Task: estimate the r²SCAN result for NbRhBa2O6 (P6_3/mmc).
Answer: E(VB) − E(VB−1) 0.00 eV

Q: What does r2SCAN+rVV10 give for C5H6N4O (P2_1)?
A: The electron effective mass is 6.70 m_0.

Q: What does HSE give for In2Al3Y3N8 (P2/m)?
A: The mean Al-site bond distance (CN = 6) is 2.277 Å.

Q: What does r²SCAN give for Rb2TcO4 (Pnma)?
A: The effective density of states at the valence band edge at 300 K is 1.6e+20 cm^-3 and the splitting between the top valence band and the next same-spin band is 0.00 eV.